Q: What does SevenNet-l3i5 (machine-learned potential) give for YFe2SiP (space group No. 107)?
A: The mean atomic volume is 14 Å³ per atom.

Q: What does rVV10 give for Sn2SSeTe2 (space group Pm) (remark: doubtful: it relaxed to a cell whose proportions differ from the given one's by over 8%)?
A: The frequency of the lowest Γ-point optical mode (negative values denote imaginary frequencies) is 46.12 cm^-1.

Q: What does r²SCAN give for Li3Y3ZrSe8 (space group No. 166)?
A: The energy offset between the first and second valence bands is 0.00 eV.

Q: What does a learned potential give for a-Si0.59Al0.29Y0.07Ti0.05OxNy (N/(N+O) = 0.28)?
A: The ρ is 2.911 g/cc, the number density is 78.953 atoms/nm³ and the mean coordination number (CN) of cations is 4.279.

Q: What does r2SCAN+U+rVV10 give for CoMn2O6 (space group Cmce)?
A: The magnetic Curie temperature is 44 K, the T_ord (mean field) is 86 K, the Curie–Weiss θ is 86 K, the spin-wave bandwidth is 28 meV, the spin-wave stiffness constant D is 13 meV Å² and the exchange stiffness parameter is 0.37 pJ/m.

Task: estimate the r²SCAN result for SrPd2In3 (space group Cmcm).
Answer: DOS at E_F 0.43 per eV per atom

Q: What does r2SCAN shifted to the HSE06 gap give for CsTaV2O8 (space group P21/m)?
A: The index of refraction at 589 nm for light polarized 28° from the c-axis is 2.00, the index of refraction along b at a wavelength of 589 nm is 2.01 and the real part of the refractive index at 589 nm with the electric field 44° off the a axis is 2.04.

Task: estimate the r2SCAN+rVV10 result for 12R-PbI2 (space group No. 166).
Answer: energy offset between the first and second valence bands 0.30 eV

Q: What does r²SCAN give for Mn2Pt9Cu (space group No. 123)?
A: The DOS at E_F is 0.82 per eV per atom.

Q: What does r²SCAN give for BaSrBiSbO6 (space group No. 146)?
A: The electron mass m* in the basal (ab) plane is 0.43 m_e and the effective mass of electrons along the crystallographic c axis is 0.42 m_e.

Task: estimate the r²SCAN result for YMo5 (space group No. 123).
Answer: net spin moment 0.0 μ_B/atom

Task: estimate the r2SCAN with HSE06 band edges result for the point defect Ga_Ca in monoclinic CaGa2O4 (site 4e at 0.46 0.24 0.15, in the growth that favours it most) (remark: further charges may be stable).
Answer: formation energy with the Fermi level at midgap 0.51 eV